Formula & Symmetry & Case & Theory & Result \\
\hline
tetragonal Ni9Co2Fe & P4/mmm, No. 123 & at 4 gigapascals & HSEsol & mean density of states in a window of roughly ±0.4 eV centred on E_F 0.288 states/eV per atom; degree of spin polarisation around E_F -24.48 %; max. atomic spin moment m_s 3.432 μ_B \\
rhombohedral AgCO3 & R-3c, No. 167 & - & r2SCAN meta-GGA & mean density of states in a window of roughly ±0.4 eV centred on E_F 0.486 states/eV per atom \\
NiIrPt4Al8 & P2/m & - & rev-vdW-DF2 & mean density of states in a window of roughly ±0.4 eV centred on E_F 0.261 states/eV per atom \\
monoclinic Al8Pd7Ag & Cm, No. 8 & - & HSE06 hybrid DFT & mean density of states in a window of roughly ±0.4 eV centred on E_F 0.294 states/eV per atom \\
rhombohedral MoZrTi2C4 & R3m, No. 160 & lutetium-on-zirconium substitution (LuZr), site fraction 1/4 & r²SCAN+SOC & mean density of states in a window of roughly ±0.4 eV centred on E_F 0.245 states/eV per atom \\
hexagonal MnNb3O6 & P6_322, No. 182 & - & DFT (PBEsol) & mean density of states in a window of roughly ±0.4 eV centred on E_F 0.301 states/eV per atom; degree of spin polarisation around E_F 65.87 %; max. atomic spin moment m_s 4.065 μ_B \\
hexagonal Ti3HfC2 & P6_3/mmc, No. 194 & neutral titanium-on-hafnium antisite defect (TiHf), 48 atoms/cell & HSE06 hybrid DFT & mean density of states in a window of roughly ±0.4 eV centred on E_F 0.411 states/eV per atom \\
monoclinic Nb2HfSnS8 & P2/m, No. 10 & - & rVV10 & mean density of states in a window of roughly ±0.4 eV centred on E_F 0.447 states/eV per atom \\